{"formula": "Ca2LaSn", "sg": "P4/mmm, #123", "xc": "r2SCAN", "mean atoms-in-molecules (AIM) basin volume for Ca [Å^3]": 18.2, "mean atoms-in-molecules (AIM) basin volume for La [Å^3]": 35.3, "mean atoms-in-molecules (AIM) basin volume for Sn [Å^3]": 54.8}
{"formula": "KY(CN2)2", "sg": "Pbcn, #60", "xc": "r2SCAN", "average Bader charge of K [e]": 0.85, "average Bader charge of Y [e]": 2.24, "average Bader charge of C [e]": 1.75, "average Bader charge of N [e]": -1.65}
{"formula": "Y2Mo3O12", "sg": "P-421m", "case": "N on O's site, site 4e at 0.37 0.87 0.69, in the growth that favours it most", "xc": "r2SCAN with HSE06 band edges", "E_form (E_F at midgap) [eV]": 3.41}
{"formula": "CrGeNbO6", "sg": "P4_2nm, #102", "xc": "r2SCAN+U and HSE06", "ε_∞": 4.95, "ionic dielectric constant": 16.3, "refr. index": 2.22, "Δn": 0.152, "normal-incidence reflectivity from ε_∞": 0.144, "electronic polarizability volume [Å³ per formula unit]": 12.6}
{"formula": "delta-GeS2", "sg": "I4_1/acd, #142", "case": "chlorine incorporated on the sulfur sublattice (Cl_S), site 16d at 0 0.25 0.01", "xc": "r2SCAN+rVV10 with HSE06 band edges", "E(+1/0) - E_VBM [eV]": 1.94, "E_CBM - E(+1/0) [eV]": 1.41, "E(0/-1) - E_VBM [eV]": 2.21, "E_CBM - E(0/-1) [eV]": 1.15}
{"formula": "ScHfIr2", "sg": "I4/mmm, #139", "xc": "r2SCAN", "elastic shear modulus [GPa]": 79.5, "modulus of elasticity [GPa]": 211, "Poisson coefficient": 0.33, "D_calc [g/cc]": 14.9, "modulus of hydrostatic compression [GPa]": 202, "universal anisotropy": 0.17}
{"formula": "ordered Hf0.5Zr0.5O2", "sg": "Pc, #7", "case": "scandium–silicon defect pair (Sc_Hf–Si_Hf), an ordered alloy", "xc": "HSE06", "remark": "some electrons of Sc_Hf–Si_Hf(-3) may be the host's own; some electrons of Si_Hf(-2) may be the host's own", "association energy for Sc_Hf′ + Si_Hf′′ → (Sc_Hf-Si_Hf)′′′ (> 0 is attractive) [eV]": -0.15}
{"formula": "Hf5Ge4", "sg": "P6_3/mcm, #193", "xc": "r2SCAN", "CIELAB lightness L*": 77, "colour parameter a*": -1, "b* (CIELAB color)": 5, "CIELAB chroma C*": 5}
{"formula": "Hf2PdZn3", "sg": "P6/mmm, #191", "xc": "r2SCAN", "Zn quadrupolar coupling constant C_Q (absolute value) [MHz]": 19.4, "highest pure quadrupole resonance frequency of zinc [MHz]": 5.65}
{"formula": "LaAu2(SO4)4", "sg": "C2/m, #12", "xc": "r2SCAN and HSE06", "low-frequency dielectric constant": 7.2}
{"formula": "WRh2Cu", "sg": "Pmmn, #59", "xc": "r2SCAN", "density of states at the Fermi energy including spin-orbit interaction [per eV per atom]": 0.42, "spin-orbit-corrected cohesive energy E_coh [eV/atom]": 5.65}
{"formula": "YPd4Cu2Cd", "sg": "R-3m, #166", "xc": "PBEsol", "DOS within ~0.2 eV of E_F [states/eV per atom]": 0.385}
{"formula": "Sr2ScInS5", "sg": "Cmc2_1, #36", "xc": "r2SCAN", "electron polaron coupling constant α": 2.04, "polaronic binding energy of a conduction electron [meV]": 68, "polaron effective mass m*_p (electron) [m_e]": 0.96, "hole Fröhlich parameter α_h": 2.45, "polaron binding energy for holes [meV]": 84, "hole polaron effective mass [m_e]": 1.7}
{"formula": "YAu2Sn2", "sg": "P4/nmm, #129", "xc": "AM05", "DOS within ~0.2 eV of E_F [states/eV per atom]": 0.315}
{"formula": "Ti10GaSb6", "sg": "P-31m", "case": "121Sb Mössbauer spectrum", "xc": "r2SCAN", "δ(Sb) relative to InSb [mm/s]": 2.01, "e²qQ for Sb [mm/s]": -4.09, "EFG V_zz (Sb) [×10²¹ V/m²]": 9.34, "EFG asymmetry parameter η at the Sb site": 0.75}
{"formula": "KCoTaS3", "sg": "P2_1/m, #11", "xc": "r2SCAN", "spin polarization of the current [%]": 4}